When ordered CdAs0.25P1.75 (P2) is calculated with r²SCANh (remark: doubtful: it includes the strain energy of another functional's geometry), the ΔE_mix vs. I4122 CdAs2 and I4122 CdP2 is 6.801 meV/atom.